With DFT (PBE), we obtain for gamma-platinum dibismuthide a volume of the unit cell (Z = 3) of 244.5 Å³.
With MACE-MPA-0+D3(BJ) (machine-learned potential), we obtain for tetragonal Cs₂Pb₂Br₅Cl [I4/mmm] a unit-cell volume of 820.6 Å³ and a number of formula units Z of 2.
With DFT (PBEsol), we obtain for monoclinic Be₂Si₂P₃Sb [C2] a cell volume of 291.4 Å³ and a number of formula units Z of 2.
With r2SCAN meta-GGA, we obtain for orthorhombic indium protactinium tantalum oxide (In₂PaTaO₈) [Cmmm] a cell volume of 317.3 Å³ and a number of atoms in the cell of 24.